Calculated properties

## zinc-blende Si$_{0.5}$Ge$_{0.5}$
PBE results
unit cell volume: 179.0 Å³
number of atoms in the cell: 8

## ordered Si$_{0.75}$Sn$_{0.25}$ in I4/mmm
r2SCAN+rVV10 results
unit cell volume (8 atoms): 142.4 Å³

## Cd$_5$ZnSe$_2$Te$_4$ in P3m1
r2SCAN0 results
unit cell volume: 378.3 Å³
number of formula units Z: 1

## half-Heusler ScAuSn
r2SCAN results
unit cell volume (12 atoms): 270.1 Å³
volume per atom: 22.51 Å³

## SrCP$_2$ in R-3m
PBEsol results
unit cell volume (hexagonal axes): 358.0 Å³
number of formula units Z: 3

## Y$_8$P$_4$TeSe$_3$ in Imm2
PBEsol results
unit cell volume: 748.0 Å³
number of atoms in the cell: 32

## Na$_6$CdSi$_2$ in C2/m
r2SCAN results
unit cell volume: 461.5 Å³
number of formula units Z: 2
volume per atom: 25.64 Å³

## RbSmGaH$_7$ in P-1
r2SCAN results
unit cell volume: 1049 Å³
number of atoms in the cell: 80